Crystal, Symmetry, Functional, Remark, Result
Cu2Be3S4, P-4m2, r²SCAN, -, unit cell volume (9 atoms) 129.5 Å³; volume per atom 14.39 Å³
lutetium tantalate, Cmc21, r²SCAN, -, unit-cell volume 313.4 Å³; number of formula units Z 4
Ba2CuSe3, Amm2, r²SCAN, -, conventional cell volume (Z = 4) 706.3 Å³
Cs3NaO8, C2/m, GGA-PBEsol, -, cell volume V 474.5 Å³; number of formula units Z 2; volume per atom 19.77 Å³
KIn2CP, P4mm, GGA-PBEsol, -, cell volume V (Z = 1) 124.8 Å³; volume per atom 24.95 Å³
SrMgAl3, I-4m2, DFT-LDA, -, unit cell volume 224.0 Å³; number of formula units Z 2
RhNi2AgAl4, P4/mmm, HSE, -, cell volume (Z = 1) 106.0 Å³; volume per atom 13.25 Å³
InAl3P2As2, R3m, PBE+D3, -, "cell volume V (hexagonal axes, 48 atoms) 1127 Å³"
LaAs2, P21/c, SevenNet-0 (machine-learned potential), -, unit-cell volume (Z = 4) 304.1 Å³
Sn2Ta2O7, C2/m, PET-OMat-S (machine-learned potential), -, cell volume V 315.0 Å³; number of atoms in the cell 22
SbInO3, R3c, r²SCAN, -, "unit cell volume (hexagonal axes, Z = 6) 473.8 Å³"
GaCrO3, C2/m, r²SCAN, -, unit cell volume 210.8 Å³; number of atoms in the cell 20; volume per atom 10.54 Å³
WV2, Fd-3m, SevenNet-l3i5 (machine-learned potential), -, unit-cell volume (24 atoms) 343.9 Å³; volume per atom 14.33 Å³
ordered AlP0.5As0.5, P-4m2, GGA-PBE, -, conventional cell volume 88.79 Å³; number of atoms in the cell 4
MnFeAu4Zn2, P4/mmm, MACE-MPA-0 (machine-learned potential), -, unit cell volume 128.5 Å³; number of formula units Z 1
NaPd3HgS2, R-3m, r²SCAN, -, "unit-cell volume (hexagonal axes, Z = 3) 434.9 Å³"
NdAlGe, I41md, SCAN, -, volume of the conventional unit cell 263.5 Å³; number of atoms in the cell 12
MnCo5Ga4, P4/mmm, r²SCAN, doubtful: the cell isn't fully relaxed, cell volume (Z = 1) 116.5 Å³; volume per atom 11.65 Å³
K2Cu2Br7, C2/m, r²SCAN+rVV10, -, conventional cell volume 608.1 Å³; number of atoms in the cell 22; volume per atom 27.64 Å³
Ti3CoRu2Si3, Amm2, r²SCAN, -, unit-cell volume 247.1 Å³; number of formula units Z 2
Ge2SSe, R-3m, GGA-PBE, -, unit-cell volume (hexagonal axes) 256.3 Å³; number of formula units Z 3
caesium calcium bromide, I4/mcm, r²SCAN+rVV10, -, cell volume V (20 atoms) 719.0 Å³
Cu2Al, Cmcm, r²SCAN+SOC, -, unit cell volume 147.8 Å³; number of atoms in the cell 12; volume per atom 12.31 Å³
orthorhombic MgSiN2, Pna21, r²SCAN, -, cell volume (Z = 4) 169.1 Å³
VW2Se2S2, P-1, r²SCAN+rVV10, -, unit cell volume (14 atoms) 248.4 Å³; volume per atom 17.74 Å³
cubic barium plumbate, Pm-3m, GGA-PBE, -, unit cell volume 85.03 Å³; number of formula units Z 1
normal spinel magnesium gallate, -, GGA-PBE, -, volume of the conventional unit cell 603.9 Å³; number of formula units Z 8
strontium trisulfide, Aea2, r²SCAN, -, cell volume V 403.2 Å³; number of formula units Z 4
Ti2MoSi, Ama2, GGA-PBEsol, -, unit cell volume 234.5 Å³; number of formula units Z 4; volume per atom 14.66 Å³
beta-InSe, P63/mmc, PBE+D3(BJ), -, conventional cell volume 236.3 Å³; number of atoms in the cell 8; volume per atom 29.53 Å³
Zr2CN, C2/m, r²SCAN, -, cell volume V (Z = 4) 201.3 Å³
La2Ti2SiO9, C2/m, r²SCAN, -, cell volume V (Z = 4) 698.9 Å³